Within r2SCAN with independent particles and HSE06's gap, where absorption reaches 1 per μm, triclinic BaGa2GeSe6 (BGGSe) [P1] is found to have a photon energy at which the absorption coefficient reaches 1 μm⁻¹ of 2.97 eV.